First-principles data

PdNiO$_{3}$ (C2/c, monoclinic) by r2SCAN+U => Neel temperature 27 K, mean field temperature 72 K, Curie Weiss temperature -86 K, magnon bandwidth 21 meV, fastest magnon speed 7.1 km/s, slowest magnon speed 2.5 km/s
RbK2HgF6 (P21/c) by r2SCAN meta-GGA => Neel temperature 2.2 K, mean field temperature 2.9 K, Curie Weiss temperature -0.85 K, magnon bandwidth 2.0 meV